{"formula": "C2Sc3", "sg": "C2/m", "case": "element: C", "xc": "r²SCAN, initial state alone", "mean C 1s core-electron binding energy (CEBE) neglecting final-state effects [eV]": 281.99, "largest initial-state C 1s core-level shift between any two sites [eV]": 0.46}